Simulation summary

sodium barium iron oxide (NaBaFe2O6) (space group P1, #1) / r2SCAN meta-GGA (remark: the magnetic order is undecided) / net moment: 0.67 μB/formula unit
strontium silver fluoride (SrAg3F12) (space group R-3c, #167) / r2SCAN meta-GGA / net moment: 1.00 μB/formula unit
InAgBa2P2F2 (space group P-4m2, #115) / HSE06 hybrid DFT / net moment: 0.00 μB/formula unit
Y16Si11Te (space group P-4, #81) / r2SCAN meta-GGA (remark: the magnetic order is undecided) / net moment: 0.89 μB/formula unit